First-principles data

crystal  space group  method  result
BaIr4As12  Im-3, No. 204  r²SCAN  ⟨V_Bader⟩(Ba) 22.6 Å^3; ⟨V_Bader⟩(Ir) 19.2 Å^3; ⟨V_Bader⟩(As) 18.6 Å^3
Sr2Cu2AsP  P-6m2, No. 187  r²SCAN  ⟨V_Bader⟩(Sr) 18.5 Å^3; ⟨V_Bader⟩(Cu) 17.6 Å^3; ⟨V_Bader⟩(As) 29.0 Å^3; ⟨V_Bader⟩(P) 27.9 Å^3
Na2Pa2Te5  Cmce  r2SCAN+rVV10  ⟨V_Bader⟩(Na) 10.5 Å^3; ⟨V_Bader⟩(Pa) 22.4 Å^3; ⟨V_Bader⟩(Te) 42.3 Å^3
Mg8NiAg2  C2/m  r²SCAN  ⟨V_Bader⟩(Mg) 8.2 Å^3; ⟨V_Bader⟩(Ni) 52.0 Å^3; ⟨V_Bader⟩(Ag) 47.5 Å^3
YMg2Ga4  C2/c, No. 15  r²SCAN  ⟨V_Bader⟩(Y) 17.2 Å^3; ⟨V_Bader⟩(Mg) 7.1 Å^3; ⟨V_Bader⟩(Ga) 27.1 Å^3
Sc4CoSe  Pnma, No. 62  r²SCAN  ⟨V_Bader⟩(Sc) 13.9 Å^3; ⟨V_Bader⟩(Co) 30.9 Å^3; ⟨V_Bader⟩(Se) 29.8 Å^3
Ca2YbRuO6  P21/c, No. 14  r²SCAN  ⟨V_Bader⟩(Ca) 11.7 Å^3; ⟨V_Bader⟩(Yb) 11.8 Å^3; ⟨V_Bader⟩(Ru) 9.7 Å^3; ⟨V_Bader⟩(O) 13.3 Å^3
C6H8CdN10O4  C2/c, No. 15  r2SCAN+rVV10  ⟨V_Bader⟩(Cd) 16.6 Å^3; ⟨V_Bader⟩(C) 5.9 Å^3; ⟨V_Bader⟩(O) 16.3 Å^3; ⟨V_Bader⟩(N) 13.3 Å^3; ⟨V_Bader⟩(H) 4.1 Å^3
Sc4Mg3In  I4/mmm, No. 139  r²SCAN  ⟨V_Bader⟩(Sc) 16.6 Å^3; ⟨V_Bader⟩(Mg) 23.8 Å^3; ⟨V_Bader⟩(In) 44.6 Å^3
La2Pd6BAs  R-3m, No. 166  r²SCAN  ⟨V_Bader⟩(La) 21.4 Å^3; ⟨V_Bader⟩(Pd) 19.3 Å^3; ⟨V_Bader⟩(B) 6.1 Å^3; ⟨V_Bader⟩(As) 19.7 Å^3
TlAgSr2I6  R3  r2SCAN+rVV10  ⟨V_Bader⟩(Tl) 32.7 Å^3; ⟨V_Bader⟩(Ag) 21.5 Å^3; ⟨V_Bader⟩(Sr) 20.8 Å^3; ⟨V_Bader⟩(I) 53.1 Å^3
Y4P3Te  P63/mmc, No. 194  r²SCAN  ⟨V_Bader⟩(Y) 15.5 Å^3; ⟨V_Bader⟩(P) 31.3 Å^3; ⟨V_Bader⟩(Te) 39.5 Å^3
Sc3Mg2Pt3  P63/mcm, No. 193  r²SCAN  ⟨V_Bader⟩(Sc) 12.0 Å^3; ⟨V_Bader⟩(Mg) 5.8 Å^3; ⟨V_Bader⟩(Pt) 34.5 Å^3